* As1 O1 Rh1 (P213): r2SCAN+rVV10 total magnetic moment 0.00 μB per formula unit
* Cr2 Na1 S4 (P2/m): r2SCAN meta-GGA magnetic moment 5.04 μB per formula unit
* Br5 I1 Mo1 Rb2 (I4mm): r2SCAN+U+rVV10 total magnetic moment 0.00 μB per formula unit
* Sc2Mn3Al2B3 (C2/m): r2SCAN meta-GGA (remark: the magnetic order is undecided) magnetic moment 0.00 μB per formula unit
* B1 Ba1 Ga1 O4 (C2/c): r2SCAN meta-GGA total magnetic moment per formula unit 0.00 μB
* Ta4FeP (P4/nbm): r2SCAN meta-GGA magnetic moment per formula unit 0.00 μB
* Ag3 Co2 (R-3m): DFT (PBE) (remark: another spin order may be lower) total magnetic moment 3.41 μB/formula unit
* LiAl2VN4 (Pmn21): r2SCAN meta-GGA net magnetic moment 0.00 μB/formula unit